First-principles data

Q: What does derived from VASP (r2SCAN) and from harmonic phonons (PBEsol) give for HoTaB4 [P6/mmm, hexagonal]?
A: The harmonic heat capacity per volume at 298 K by PBEsol is 2.64 MJ/(m³·K).

Q: What does derived from our DFT code (r2SCAN) and from harmonic phonons (PBEsol) give for NaCaGdF6 [P3]?
A: The harmonic heat capacity per volume at 298 K by PBEsol is 2.95 MJ/(m³·K).

Q: What does derived from our DFT code (r2SCAN) and from harmonic phonons (PBEsol) give for O3-NaScO2?
A: The harmonic heat capacity per volume at 298 K by PBEsol is 2.87 MJ/(m³·K).

Q: What does derived from VASP (r2SCAN) and from harmonic phonons (PBEsol) give for CaSmCuCoO6 [R3, rhombohedral]?
A: The harmonic heat capacity per volume at 298 K by PBEsol is 3.20 MJ/(m³·K).